compound	space group	experiment	theory	result
MnGeN2	P-4m2	MnGeN2 (MgGeN2 type, orthorhombic, Pna21): density = 5.388 g/cm³ (calculated from unit cell)	r2SCAN+rVV10	mass density 5.64 g cm⁻³; energy relative to competing phases 14 meV atom⁻¹; cohesive energy Ec 4.72 eV/atom
LiTa2S4	P-3m1	-	r2SCAN+rVV10	mass density 6.87 g cm⁻³; cohesive energy Ec 5.74 eV/atom; Fermi-level density of states 0.335 per eV per atom
CsSiPTe	C2	-	r2SCAN+rVV10	mass density 3.85 g cm⁻³; cohesive energy Ec 3.46 eV/atom
Ca3C4N2	P1	-	r2SCAN	mass density 2.53 g cm⁻³; cohesive energy Ec 5.65 eV/atom